Calculated properties

| formula | symmetry | theory | remark | result |
|---|---|---|---|---|
| InO(NO$_3$) | P2/c | r2SCAN+rVV10 | - | conventional cell volume (Z = 2) 149.6 Å³ |
| NbMo$_2$ | Fmmm | GGA-PBEsol | - | conventional cell volume (Z = 4) 192.4 Å³ |
| AsTe | Fm-3m | r²SCAN | - | conventional cell volume (8 atoms) 205.5 Å³ |
| Ge$_5$SSe$_3$Te | R3m | LDA | - | conventional cell volume (hexagonal axes) 654.7 Å³; number of formula units Z 3 |
| lanthanum yttrium sulfide | P3m1 | GGA-PBEsol | - | conventional cell volume 120.0 Å³; number of atoms in the cell 5 |
| B19 TiPt | - | EAM (force field) | - | conventional cell volume (Z = 2) 64.88 Å³ |
| Ti$_7$C | R3m | r²SCAN | - | conventional cell volume (hexagonal axes) 380.4 Å³; number of formula units Z 3; volume per atom 15.85 Å³ |
| LiSi$_2$N$_3$ | Cmc2$_1$ | rev-vdW-DF2 | - | conventional cell volume (Z = 4) 235.0 Å³ |
| cadmium aluminum sulfide | Pnma | r²SCAN | - | conventional cell volume (28 atoms) 567.0 Å³; volume per atom 20.25 Å³ |
| Pb2MgF6 | I4/mmm | GGA-PBE | - | conventional cell volume (18 atoms) 255.4 Å³ |
| Pt$_2$AgB | P2$_1$/m | GGA-PBEsol | doubtful: it relaxed to a cell whose proportions differ from the given one's by over 8% | conventional cell volume 108.2 Å³; number of formula units Z 2 |
| Sb$_2$SSe$_2$ | R3m | rVV10 | - | conventional cell volume (hexagonal axes, Z = 3) 407.7 Å³; volume per atom 27.18 Å³ |
| KBi$_2$ScHfOs$_2$O$_{12}$ | R3 | HSE06 | - | conventional cell volume (hexagonal axes) 772.4 Å³; number of formula units Z 3 |
| LaCCl | C2/m | r2SCAN+rVV10 | - | conventional cell volume 276.7 Å³; number of formula units Z 4 |
| Zr$_2$S$_3$Se | C2/m | r2SCAN+D3(BJ) | - | conventional cell volume 578.0 Å³; number of formula units Z 4; volume per atom 24.08 Å³ |
| Zn$_2$SbI | I$\bar{4}$2d | r²SCAN | - | conventional cell volume 496.5 Å³; number of formula units Z 4 |
| In$_3$BN$_2$P$_2$ | P$\bar{4}$m2 | GGA-PBEsol | - | conventional cell volume 132.4 Å³; number of atoms in the cell 8 |
| Ti$_2$Au$_3$ | C2/m | HSEsol | - | conventional cell volume 164.3 Å³; number of atoms in the cell 10 |
| SrPb$_2$SiCl$_2$ | Immm | optB88-vdW | - | conventional cell volume 387.3 Å³; number of atoms in the cell 12; volume per atom 32.27 Å³ |
| LiPd$_2$Ag$_2$ | P6$_3$/mmc | GGA-PBEsol | - | conventional cell volume 149.7 Å³; number of atoms in the cell 10 |
| CdI2-type VI2 | P-3m1 | HSE06+D3 | - | conventional cell volume (3 atoms) 100.1 Å³ |
| Ga5In3N5As3 | Pm | GGA-PBEsol | - | conventional cell volume (Z = 1) 271.9 Å³ |
| NiPdGe | P-62m | SevenNet-0 (machine-learned potential) | - | conventional cell volume (Z = 3) 124.1 Å³; volume per atom 13.79 Å³ |
| W6CoCu | Pm-3 | MACE-MPA-0 (machine-learned potential) | - | conventional cell volume 119.0 Å³; number of formula units Z 1 |
| NbRu$_2$Pt | P4/mmm | LAK | - | conventional cell volume (4 atoms) 61.89 Å³ |
| Rb$_2$PdTe$_2$ | Immm | vdW-DF-C09 | - | conventional cell volume (10 atoms) 339.6 Å³ |
| smithsonite (zinc(II) carbonate) | - | PET-OMATPES (a learned potential that was trained on r2SCAN), at its own relaxed structure and not DFT's | - | conventional cell volume (hexagonal axes) 280.5 Å³; number of atoms in the cell 30 |
| CsNa$_2$TaS$_4$ | I$\bar{4}$2m | MACE-MPA-0 (machine-learned potential) | - | conventional cell volume 491.7 Å³; number of atoms in the cell 16 |
| Sr5CaZn6 | Cmmm | r2SCAN+SOC | - | conventional cell volume (Z = 2) 684.3 Å³ |
| Ti$_4$MoIr$_3$ | I4/mmm | r²SCAN | - | conventional cell volume 238.8 Å³; number of atoms in the cell 16; volume per atom 14.93 Å³ |
| α-plumbous oxide | - | r2SCAN+rVV10 | - | conventional cell volume (Z = 2) 79.47 Å³; volume per atom 19.87 Å³ |
| YPd5Sn2 | Immm | r²SCAN | - | conventional cell volume (16 atoms) 302.7 Å³ |